Simulation summary

Crystal; Space group; Case; Theory; Result; measured
Au2PdF8; P21/c; at 600 K; r2SCAN; "κ_lat 1.1 W/(m·K); κ_lat without phonon-isotope scattering 1.1 W/(m·K); lattice thermal conductivity of a polycrystal with 100 nm grains 1.0 W/(m·K); lattice component of thermal diffusivity 0.41 mm²/s; ρc_v 2.75 MJ/(m³ K); mode-heat-capacity-weighted average anharmonic linewidth as a percentage of frequency 6.6"; -
AgPd2Zr; Pmmn; -; r2SCAN; mean atomic volume 17 Å³/atom; -
Ba3Pd2Bi4; C2/m; -; r2SCAN+rVV10; "6p-projected electron count per Bi site in the occupied bands 4.0; occupied Bi 6p band center relative to the Fermi level -2.35 eV"; -
C16H28N2O4; P-1; -; r2SCAN+rVV10; "shear modulus 5.1 GPa; Young's modulus of elasticity 13.5 GPa; Poisson ratio (ν) 0.32; ρ 1.30 g cm⁻³; modulus of hydrostatic compression 12.0 GPa; universal anisotropic index 4.3"; -
SnBaSb2; I4/mcm; elements: metals; r2SCAN+rVV10; lowest antisite pair formation energy 1.09 eV; -
SnHfNa2Te4; P2/m; -; r2SCAN+rVV10; "interband contribution to ε2 at 0.5 eV 0.49; interband contribution to ε2 at 0.75 eV 0.32; interband contribution to ε2 at 1 eV 1.3; interband contribution to ε2 at 1.25 eV 7.1; interband contribution to ε2 at 1.5 eV 14; interband contribution to ε2 at 2 eV 5.5"; -
AlIn2N3; P-3m1; -0.8% biaxial strain in the (0001) plane; PBEsol; calculated lowest direct bandgap 1.247 eV; -
HfZr2PdCu2Al3; Amm2; -; r2SCAN; "interband contribution to ε2 at 3 eV 13; interband contribution to ε2 at 5 eV 9.1"; -
GaKSe2; C2/c; -; r2SCAN; "lowest optical phonon frequency at Γ (imaginary shown as negative) 22.81 cm⁻¹; ε∞ (isotropic average) 4.233; mean long-wavelength refractive index 2.057"; -
Ni2Co3IrRu2; Pmmm; +0.75% biaxial strain in the (001) plane; PET-OMat-S (machine-learned potential); mean atomic volume 12 Å³/atom; -
Al8Cr4Dy (110) surface; I4/mmm; 2 Cr termination above 2 Al and, on the other side, 2 Al termination above 2 Al and DyCr2; r2SCAN; "mean surface excess energy per unit area 1.77 J/m2; average tensile surface stress (τ11 + τ22)/2 1.3 N/m"; -
CdRh2Fe; Fm-3m; double counting: fixed, bands: pbesol, kelvin: 600; PBEsol+DMFT at 600 K with a fixed double counting; "proportion of states on the magnetic ions at the poorer edge of the DMFT band gap, defined as 0 if the gap is absent or set by a broad band 0.00 %; DMFT lasting moment m averaged over the Fe sites 3.01 μ_B"; -
As2S3; P31; temperature: 600, bands: hse06, doping: 21; Boltzmann transport at a constant relaxation time (r2SCAN's bands fitted to HSE06's, with spin-orbit coupling); "thermopower at 600 K for hole doping of 10²¹ cm⁻³ within the constant scattering time approximation 33 uV/K; inertial (conductivity) effective mass at 10²¹ holes/cm³ and 600 K 1.09 m_e; Fermi surface complexity factor at a hole concentration of 10²¹ cm⁻³ and 600 K 0.4; power factor S²σ at optimal hole doping at 600 K for a relaxation time of 10 fs 10.9 μW/(cm K²); best-axis power factor S²σ at optimal hole doping at 600 K for a relaxation time of 10 fs 19.9 μW/(cm K²); peak σS² along the most favourable axis relative to σS² along the least favourable axis at equal p-type doping (600 K) 3.2"; -
spinel MgLu2S4; -; at 300 K; r2SCAN; "median phonon mean free path for heat conduction 120 nm; median group velocity of heat-carrying phonons 2.4 km/s; τ_median of heat-conducting phonons 64 ps"; -
Ga3Au2La2; C2/m; -; r2SCAN; calculated band gap 0.0 eV; -
Cd5SSeTe3; R3m; R3m order with 7% unlike pairs; r2SCAN; energy difference ΔE with respect to the R3m arrangement having 14% dissimilar-atom pairs 0.039 meV atom⁻¹; -
GaSn2Bi; R3m; -; r2SCAN+rVV10; total magnetic moment per atom 0.0 μB/atom; -
Ba3Ge6O12N2; P-3; -; r2SCAN; "magnitude of the N quadrupole coupling constant 2.82 MHz; highest ν_NQR(N) 2.12 MHz"; -
rock-salt TiN; Fm-3m; -; BEEF-vdW, with its ensemble's spread; E_f -1.6 eV per atom; formation enthalpy -337.9 kJ/mol (fcc metal lattice, 298 K)
ordered CdSe0.5S0.5; P-4m2; -; r2SCAN+rVV10; "distance to the convex hull 7 meV atom⁻¹; E_coh 2.86 eV per atom; ρ 5.23 g cm⁻³"; -
Nb5Ta2; R-3m; -; MACE-MPA-0 (machine-learned potential); mean atomic volume 18 Å³/atom; -
GaRh2P; P21/c; -; r2SCAN; "principal component of the electric field gradient at the gallium site -5.23 ×10²¹ V/m²; ηQ(Ga) 0.93; magnitude of the Ga quadrupole coupling constant 21.6 MHz; highest ν_NQR(Ga) 12.3 MHz; principal component of the electric field gradient at the phosphorus site -3.10 ×10²¹ V/m²; ηQ(P) 0.90"; -
Y6Cu5Zn; Cmmm; -; r2SCAN; "interband contribution to ε2 at 0.5 eV 53; interband contribution to ε2 at 0.75 eV 52; interband contribution to ε2 at 1 eV 33; interband contribution to ε2 at 1.25 eV 15; interband contribution to ε2 at 1.5 eV 8.5; interband contribution to ε2 at 2 eV 6.9"; -
CdTlLiSe3 (111) surface; Cm; -; r2SCAN+rVV10; E_surf 0.5 J/m2; -